First-principles data

We ran DFT-PBE on rock-salt NbC in Fm-3m and found that its conventional cell volume (8 atoms) is 90.24 Å³.

When Co₃Al₃Si₄ in Im-3m is calculated with DFT (r2SCAN), the unit-cell volume is 519.2 Å³, the number of formula units Z is 4 and the volume per atom is 12.98 Å³.